Calculated properties

Within r2SCAN+rVV10 shifted to the HSE06 gap, CrBi₂K₃Se₆ (#12) is found to have a n(589 nm, E ⊥ ab) of 2.85, a refractive index at 589 nm for light polarized at 39° to b of 3.39 and an index of refraction at 39° to the a-axis for a wavelength of 589 nm of 3.41. C₅H₇N₅O₆ (#2) was studied in r2SCAN+rVV10 shifted to the HSE06 gap, where its index of refraction at 54° to the a-axis for a wavelength of 589 nm equals 1.45, its refractive index at 589 nm for light polarized at 24° to b equals 1.94 and its n (λ = 589 nm, E at 31° to c) equals 1.98. ScCe₃Tl₄S₈ (#166) was studied in r2SCAN+rVV10 shifted to the HSE06 gap, where its refractive index perpendicular to the c axis at 589 nm equals 2.73 and its index of refraction for c-polarized light (589 nm) equals 2.69. Within r2SCAN+U shifted to the HSE06 gap, UTlCs₂Cl₈ (#10) is found to have a n (E ∥ b, λ = 589 nm) of 1.80, an index of refraction at 11° to the a-axis for a wavelength of 589 nm of 1.80 and a n (λ = 589 nm, E at 26° to c) of 1.83. ErLiSeS (#160) was studied in r2SCAN shifted to the HSE06 gap, where its refractive index perpendicular to the c axis at 589 nm equals 2.57 and its index of refraction for c-polarized light (589 nm) equals 2.43. CdHgCaF₆ (#102) was studied in r2SCAN shifted to the HSE06 gap, where its refractive index perpendicular to the c axis at 589 nm equals 1.54 and its index of refraction for c-polarized light (589 nm) equals 1.57. Within r2SCAN shifted to the HSE06 gap, HgKRb₂F₆ (#2) is found to have a refractive index at 589 nm nearly normal to the ac plane of 1.45, an index of refraction at 30° to the a-axis for a wavelength of 589 nm of 1.64 and a n (λ = 589 nm, E at 31° to c) of 1.65. Within r2SCAN+rVV10 shifted to the HSE06 gap, Sn₅O₆ (#14) is found to have an index of refraction at 12° to the a-axis for a wavelength of 589 nm of 2.51, a n (λ = 589 nm, E at 14° to c) of 2.70 and a n (E ∥ b, λ = 589 nm) of 2.78. TaLi₆CsO₆ (#166) was studied in r2SCAN shifted to the HSE06 gap, where its refractive index perpendicular to the c axis at 589 nm equals 1.88 and its index of refraction for c-polarized light (589 nm) equals 1.84. Li2SrNpSe4 (P2/m) was studied in r2SCAN shifted to the HSE06 gap, where its n (λ = 589 nm, E at 55° to c) equals 2.65, its n (E ∥ b, λ = 589 nm) equals 2.88 and its index of refraction at 34° to the a-axis for a wavelength of 589 nm equals 2.94. Within r2SCAN shifted to the HSE06 gap, BiMg₂Na₂P (#99) is found to have a refractive index perpendicular to the c axis at 589 nm of 3.55 and an index of refraction for c-polarized light (589 nm) of 3.27. Within r2SCAN+rVV10 shifted to the HSE06 gap, GdLi₃At₆ (#5) is found to have a n (λ = 589 nm, E at 9° to c) of 2.19, a refractive index at 589 nm nearly normal to the bc plane of 2.20 and a n (E ∥ b, λ = 589 nm) of 2.21.